Calculated properties

crystal  symmetry  method  interband ε2 at 3 eV  interband ε2 at 5 eV
Rh1 Zn2  Cmcm  r2SCAN meta-GGA  11  9.2